Within r2SCAN, for the best-conducting or the mean polarisation, InCu₂La₂ (P4/mbm) (remark: above a zero of ε1 at 1.83 eV that is too damped to count) is found to have a ħω_p of the lowest plasmon (most conductive polarisation or polarisation average) of 11.94 eV. Within r2SCAN, for the best-conducting or the mean polarisation, TiSc₃N₄ (Cmmm) is found to have a ħω_p of the lowest plasmon (most conductive polarisation or polarisation average) of 1.57 eV. Zr₆AsS₄ (C2/m) (wavelength: 633, thickness: 10) was studied in r2SCAN, for the best-conducting or the mean polarisation (remark: above a zero of ε1 at 0.47 eV that is too damped to count), where its ħω_p of the lowest plasmon (most conductive polarisation or polarisation average) equals 19.51 eV. Within r2SCAN, for the best-conducting or the mean polarisation, Pb₂In₄Hg₂Mn (P2/m) (wavelength: 633, thickness: 10) is found to have a ħω_p of the lowest plasmon (most conductive polarisation or polarisation average) of 11.23 eV. Within r2SCAN, for the best-conducting or the mean polarisation, CdNi₄Tm (F4̄3m) (remark: above a zero of ε1 at 0.39 eV that is too damped to count) is found to have a ħω_p of the lowest plasmon (most conductive polarisation or polarisation average) of 9.02 eV. TiW7 (Im-3m) was studied in r2SCAN, for the best-conducting or the mean polarisation (remark: above a zero of ε1 at 2.40 eV that is too damped to count), where its ħω_p of the lowest plasmon (most conductive polarisation or polarisation average) equals 15.96 eV. Within r2SCAN, for the best-conducting or the mean polarisation, V2AlC MAX phase (P63/mmc) (remark: above a zero of ε1 at 1.59 eV that is too damped to count) is found to have a ħω_p of the lowest plasmon (most conductive polarisation or polarisation average) of 13.40 eV. Within r2SCAN, for the best-conducting or the mean polarisation, Ba2CuGa (R3m) (remark: above a zero of ε1 at 0.34 eV that is too damped to count) is found to have a ħω_p of the lowest plasmon (most conductive polarisation or polarisation average) of 8.41 eV.